DFT results

formula & symmetry & case & theory & remark & static dielectric constant & expt. \\
\hline
InGaAlN3 & P3m1, No. 156 & - & PBEsol & doubtful & 11.5 & - \\
ordered Ga0.375Al0.625N & Pm, No. 6 & - & PBEsol & - & 9.3 & - \\
CrO3 & Ama2, No. 40 & +0.75% uniaxial strain along [001] & PBE+D3(BJ) & - & 6.5 & - \\
cubic RbZnF3 & - & - & PBE & - & 9.5 & - \\
ordered Na0.5Li0.5Br & Pmn21, No. 31 & - & r²SCAN & - & 5.3 & - \\
LaAgCdAs2 & P3m1, No. 156 & - & r2SCAN+rVV10 & - & 24.8 & - \\
CaSiF6 & R3, No. 146 & - & r²SCAN & - & 9.8 & - \\
SiO2 & Ama2, No. 40 & -2% biaxial strain in the (100) plane & PBEsol & - & 3.9 & unstrained SiO2 (amorphous): static permittivity 3.9 (298 K) \\